Compound	Space group	Functional	Remark	Result
ZnIn2Te2Se2	C2	r²SCAN	signs depend on the cell's orientation	d16 coefficient for second-harmonic generation 88.9 pm/V; d23 coefficient for second-harmonic generation -49.0 pm/V; d22 coefficient for second-harmonic generation 6.88 pm/V; d14 coefficient for second-harmonic generation -1.75 pm/V
ordered In2.5Ga0.5F4	I-4, no. 82	r²SCAN	signs depend on the cell's orientation	d31 coefficient for second-harmonic generation -3.19 pm/V; d14 coefficient for second-harmonic generation 1.07 pm/V
YAgSeS	P21	r²SCAN	signs depend on the cell's orientation	d22 coefficient for second-harmonic generation -11.7 pm/V; d16 coefficient for second-harmonic generation 7.37 pm/V; d23 coefficient for second-harmonic generation -3.34 pm/V; d14 coefficient for second-harmonic generation 2.11 pm/V
PtSi3P2	P1	r²SCAN	signs depend on the cell's orientation	d31 coefficient for second-harmonic generation 6.77 pm/V; d22 coefficient for second-harmonic generation 5.03 pm/V; d13 coefficient for second-harmonic generation -2.17 pm/V; d23 coefficient for second-harmonic generation -2.12 pm/V
MgZnTe2	R3m	r²SCAN	signs depend on the cell's orientation	d22 coefficient for second-harmonic generation -26.8 pm/V; d33 coefficient for second-harmonic generation 26.3 pm/V; d31 coefficient for second-harmonic generation -15.6 pm/V
AlBaSi5O2N7	P1, no. 1	r²SCAN	signs depend on the cell's orientation	d32 coefficient for second-harmonic generation -0.82 pm/V; d12 coefficient for second-harmonic generation -0.73 pm/V; d13 coefficient for second-harmonic generation -0.69 pm/V; d14 coefficient for second-harmonic generation -0.05 pm/V
CoLaTeO6	P312, no. 149	r²SCAN	signs depend on the cell's orientation	d22 coefficient for second-harmonic generation 4.04 pm/V
Cd2HgS3	Cc, no. 9	r²SCAN	signs depend on the cell's orientation	d33 coefficient for second-harmonic generation -41.3 pm/V; d12 coefficient for second-harmonic generation -28.5 pm/V; d11 coefficient for second-harmonic generation 28.1 pm/V; d32 coefficient for second-harmonic generation 20.4 pm/V; d31 coefficient for second-harmonic generation 19.8 pm/V; d13 coefficient for second-harmonic generation 0.36 pm/V